With r2SCAN+U shifted to the HSE06 gap, we obtain for La2NiOsO6 (R-3) a calculated optical absorption onset relative to Eg of 0.22 eV, a direct optical absorption onset E_onset at 10 μm⁻¹ of 1.99 eV, a direct absorption coefficient at 589 nm of 25 per μm and an ideal solar cell efficiency for a 0.5 μm thick absorber with direct absorption only of 11.6 %. With DFT-r2SCAN, we obtain for the ZrGe7Si16S48(110) surface (#5) a surface energy γ of 0.46 J/m2. Calculations on K4TlF5 (#71) with DFT-r2SCAN yield a ΔEf of -2.71 eV atom⁻¹. With DFT-HSE06, we obtain for Mg on Ti's site in anatase TiO2 (I41/amd) a metastable trap level Et − Ev (0/1-) of 1.30 eV, a metastable trap depth Ec − Et (0/1-) of 2.35 eV, a metastable trap level Et − Ev (1-/2-) of 0.93 eV and a metastable trap depth Ec − Et (1-/2-) of 2.72 eV. With DFT-r2SCAN, we obtain for PbCr5Se8 (#12) a ρλ along the worst axis of 199 ×10⁻¹⁶ Ω m² and a degree of transport spin polarisation of -3 %. With DFT-r2SCAN, we obtain for TiV4Ru5 (#123) a net magnetic moment μ of 0.32 μB/atom. Calculations on Y2CoNiB2N2 (#115) with DFT-r2SCAN yield a C11 of 313 GPa, a C12 of 155 GPa, a C13 of 126 GPa, a C33 of 368 GPa, a C44 of 117 GPa and a C66 of 162 GPa. With DFT-r2SCAN, we obtain for NdNiGa4 (#63) an average QTAIM charge of Nd of 1.41 e, an average QTAIM charge of Ni of -0.71 e and an average QTAIM charge of Ga of -0.17 e. Calculations on the N_S defect in Cu2MgSiSeS3 (#8) (Wyckoff position 2a (0.89, 0, 0.73)) with DFT-HSE06 (remark: further charges may be stable) yield a trap level Et − Ev (0/1-) of 0.69 eV and a trap depth Ec − Et (0/1-) of 2.00 eV. With DFT-r2SCAN, we obtain for Ce2CoIn8 (#123) a mean Ce Bader volume of 22.3 Å³, a mean Co Bader volume of 16.4 Å³ and a mean In Bader volume of 25.6 Å³. With DFT-HSE06, we obtain for SrZrTeO6 (#149) a calculated band gap Eg of 4.65 eV. Calculations on the Sc3Ru2Ni(110) surface (#123) (9.0 Å thick) with WC yield a vacuum work function of 3.68 eV. With DFT-r2SCAN, we obtain for Cu2O(SeO4) (#70) a maximum magnetic moment on an individual atom of 0.62 μ_B, a magnetic polarization J of 0.00 T and an energy change from FM to the most stable non-FM ordering of -12 meV per magnetic atom. With r2SCAN+rVV10, we obtain for F-43m ZnS(100) on Pnma Ba3GeO(010) a work of separation (WoS) of 1.32 J/m2 and a minimum interfacial distance of 1.88 angstrom. With DFT-r2SCAN, we obtain for the 99Ru nuclear gamma resonance (NGR) spectrum of MoRu3 (#25) an average isomer shift relative to Ru metal of 0.04 mm/s. With SevenNet-l3i5 (machine-learned potential), we obtain for Na2MgZrTe4 (#10) a lowest zone-centre optic mode frequency (negative when imaginary) of 30.24 cm^-1. With DFT-r2SCAN, we obtain for Ni9Ga2Ge (#123) a ρλ along the worst axis of 22.4 ×10⁻¹⁶ Ω m² and a degree of transport spin polarisation of 7 %. Calculations on CaRuO4 (#2) with DFT-r2SCAN yield a conduction-band effective mass of 18.00 m_0. Calculations on the Zn/AlGaAs2(110) interface with r2SCAN with HSE06 band edges (remark: this method failed a lab check: a barrier's change between two contacts on one III–V crystal; this method failed a lab check: a barrier's change between two nitrides or other such compounds on Si or Ge) yield a Schottky barrier Φn of 1.05 eV and a Schottky barrier Φp of 0.69 eV. With DFT-r2SCAN, we obtain for Y2Pt4Ga3Ge (P-4m2) (remark: metallic, and in good metals electrons carry most of the heat) a K/G of 3.34, a P-wave velocity VP of 4.27 km/s, a S-wave velocity VS of 1.97 km/s, a mean sound speed of 2.22 km/s, a Debye temperature TD of 252 K and a lower limit of lattice thermal conductivity of 0.66 W/mK. With r2SCAN+rVV10, we obtain for Ba2OS (#36) an E(VB) − E(VB−1) of 0.02 eV. Calculations on the Pb_Si defect in melt-quenched amorphous Si0.4N0.4O0.2 (mean across sites) with DFT-r2SCAN (remark: the same calculation in HSE06 failed its lab check in oxides; a learned potential made the glass) yield a trap level Et − Ev (1+/0) of -0.20 eV, a trap level Et − Ev (0/1-) of 1.59 eV, a trap level Et − Ev (1-/2-) of 1.41 eV and a trap level Et − Ev (0/2-) of 1.50 eV. With r2SCAN+U, we obtain for Ag2CrH2F8 (#12) an Ag 4d electron count per atom (filled states) of 9.7, an occupied Ag 4d band centre relative to EF of -1.16 eV, a Cr 3d electron count per atom (filled states) of 3.8, an occupied Cr 3d band centre relative to EF of -2.67 eV, a H 1s electron count per atom (filled states) of 0.3 and an occupied H 1s band centre relative to EF of -7.76 eV. With r2SCAN+rVV10, we obtain for TaBr5 (tantalum pentabromide) (#12) a conduction-band effective mass of 6.50 m_0.